Simulation summary

Formula, Space group, Functional, Remark, Net magnetic moment [μB/formula unit]
Sn2ZnNiU2, No. 187, DFT (r2SCAN), another spin order may be lower, 6.27
Pd3Pt3CoMn, No. 115, DFT (PBEsol), another spin order may be lower, 7.53
BaLi4P2, No. 166, DFT (r2SCAN), -, 0.00
V11Sb9O40, No. 2, r2SCAN+U, -, 0.00
YB6, Pm-3m, DFT (r2SCAN), -, 0.00
Ru5NiHf6, No. 71, DFT (r2SCAN), -, 0.00
ZnCu3NiLa, No. 187, DFT (r2SCAN), -, 0.00
Co3N, No. 187, PBEsol+SOC, another spin order may be lower, 3.55
SnPbO2, No. 99, r2SCAN+rVV10, -, 0.00
Al4FeCr3, No. 123, DFT (PBEsol), not the ground state, 8.46
NiAs-type ScTe, P63/mmc, DFT (PBEsol), -, 0.00
BeGeAs2, I-42d, r2SCAN+rVV10, -, 0.00
TcMo11La11SrN36, No. 1, HSEsol, -, 0.00
SnV2BaO6, No. 123, LDA+SOC, -, 0.42
Cd3Rb2O4, No. 15, DFT (r2SCAN), -, 0.00
ThIrGe, Pnma, DFT (r2SCAN), -, 0.00